First-principles data

## Y4CSb2 [I4/mmm]
r2SCAN+rVV10 results
net spin moment μ$_S$ from a spin-orbit calculation: 0.80 μB per formula unit